Q: What does HSE06 give for IrWO4 (I41md)?
A: The atomic volume is 11.0 Å³/atom.

Task: estimate the r2SCAN result for In3 Ti2 Zr3 (P63/mcm, no. 193).
Answer: atomic volume 21.3 Å³/atom

Q: What does PBEsol give for Ru8Ga (I4/mmm)?
A: The atomic volume is 13.5 Å³/atom.

Task: estimate the r2SCAN result for D023-ZrGa3.
Answer: atomic volume 17.1 Å³/atom

Task: estimate the r²SCAN+rVV10 result for Ge2MoO7 (P21).
Answer: atomic volume 10.1 Å³/atom

Task: estimate the PBEsol result for Al1 Lu1 O3 (P21/m, no. 11).
Answer: atomic volume 12.9 Å³/atom

Task: estimate the r²SCANh result for Mo1 O24 Pb8 Zr7 (Pm-3m, no. 221).
Answer: atomic volume 14.1 Å³/atom

Q: What does r²SCAN+U+rVV10 give for Br5 Fe1 K1 Li1 (C2/c, no. 15)?
A: The atomic volume is 30.4 Å³/atom.